| Formula | Space group | Case | Theory | Remark | Mean lattice thermal conductivity in r2SCAN+U at 300 K [W/(m K)] | Lattice thermal conductivity in its worst direction at 300 K by the Boltzmann equation in r2SCAN+U [W/(m K)] | Ratio of the best direction's lattice thermal conductivity to the worst's at 300 K by the Boltzmann equation in r2SCAN+U |
|---|---|---|---|---|---|---|---|
| Cs5NiO2(O2)2 | P1, triclinic | temperature: 300 | Boltzmann equation in r2SCAN+U | without scattering by spins | 1.17 | 0.43 | 5.90 |